[r2SCAN+rVV10] Sb4SiTe7 (P-3m1): states at Fermi level with spin-orbit coupling = 0.006 per eV per atom
[DFT-r2SCAN] RbFeOsP2 (I-4m2): states at Fermi level with spin-orbit coupling = 0.47 per eV per atom, cohesive energy with spin-orbit coupling = 4.46 eV/atom